## Zr2VCo2Cu in P-1
r²SCAN+rVV10 results
cell volume (6 atoms): 86.09 Å³

## Ta2FeOsAl2 in Cmcm
r²SCAN results
cell volume: 355.7 Å³
number of atoms in the cell: 24
volume per atom: 14.82 Å³

## barium bismuth oxide in Pm-3m
r²SCAN results
cell volume (5 atoms): 83.60 Å³

## Na2CdSiSe2Te2 in C2
PBEsol results
cell volume (16 atoms): 437.6 Å³

## B7PSb6 in I-4m2
r²SCAN+SOC results
cell volume (28 atoms): 478.1 Å³

## Cs2RbI3 in Immm
HSE06 results
cell volume: 685.2 Å³
number of atoms in the cell: 12

## LaCuAs in P63/mmc
r²SCAN+D3(BJ) results
cell volume (Z = 2): 126.3 Å³
volume per atom: 21.06 Å³

## LiMg2Cd2P3 in P21/m
PBEsol results
cell volume: 341.1 Å³
number of formula units Z: 2